DFT results

| crystal | space group | functional | remark | result | experiment |
|---|---|---|---|---|---|
| Cs2NaAsBr6 | Fm-3m | r2SCAN+rVV10 | - | E_hull 25 meV atom⁻¹; cohesive energy of the solid 2.87 eV atom⁻¹; mass density 4.22 g/cm^3 | - |
| epsilon-Lu₂S₃ | - | DFT (r2SCAN) | - | E_hull 16 meV atom⁻¹; cohesive energy of the solid 5.81 eV atom⁻¹; mass density 6.26 g/cm^3 | density 6.25 g/cm³ (corundum, X-ray density, X-ray diffraction) |
| Au1 Cl5 Cs2 | I4mm | r2SCAN+rVV10 | - | E_hull 24 meV atom⁻¹; cohesive energy of the solid 2.96 eV atom⁻¹; mass density 4.09 g/cm^3; E_form (SOC) -1.474 eV atom⁻¹ | - |
| O8 Pu1 S2 Tl1 | C2/m | DFT (r2SCAN) | - | E_hull 0.0 meV atom⁻¹; cohesive energy of the solid 4.77 eV atom⁻¹; mass density 5.47 g/cm^3; E_form (SOC) -1.909 eV atom⁻¹ | - |
| Cr1 Se3 Tl3 | P2₁/m | r2SCAN+rVV10 | - | E_hull 18 meV atom⁻¹; cohesive energy of the solid 3.28 eV atom⁻¹; mass density 8.07 g/cm^3; E_form (SOC) -0.530 eV atom⁻¹ | - |
| Ag2WO4 | Pnnm | DFT (r2SCAN) | - | E_hull 0.0 meV atom⁻¹; cohesive energy of the solid 4.99 eV atom⁻¹; mass density 8.12 g/cm^3; E_form (SOC) -1.400 eV atom⁻¹ | Ag2WO4 (high-temperature, Pnn2): density 7.88 g/cm³; Ag2WO4 (phase not stated): formation enthalpy -965.71 kJ/mol |
| Li2GdHoF8 | I-4 | DFT (r2SCAN) | 4f levels left out | E_hull 2 meV atom⁻¹; mass density 5.62 g/cm^3; net moment μ_net not counting the holmium 4f electrons 7 μB per formula unit | - |
| C₁₂H₁₆N₂O₂S | P1̄ | r2SCAN+rVV10 | - | E_hull 211 meV atom⁻¹; cohesive energy of the solid 4.64 eV atom⁻¹; mass density 1.42 g/cm^3 | - |